First-principles data

- monoclinic LiSnN$_{3}$H$_{6}$ [P2$_{1}$/c]: HSE06 calculated minimum vertical gap between the valence and conduction bands 3.78 eV
- AuMo2S4Cl [Pmm2]: r2SCAN+rVV10 calculated minimum vertical gap between the valence and conduction bands 1.76 eV